DFT results

| Compound | Symmetry | Functional | Result |
|---|---|---|---|
| CoPdGe2Si2 | R-3m | DFT (PBEsol) | conventional cell volume (hexagonal axes, 18 atoms) 270.5 Å³ |
| Hf2TiVO8 | Immm | SevenNet-l3i5 (machine-learned potential) | volume of the conventional unit cell 279.0 Å³; number of formula units Z 2 |
| PbSnTeSe | P2_1/m | HISS+SOC | conventional cell volume (Z = 2) 246.7 Å³; volume per atom 30.83 Å³ |
| BaLaSn2Ge2 | P-3m1 | DFT (r2SCAN) | unit-cell volume 178.6 Å³; number of formula units Z 1 |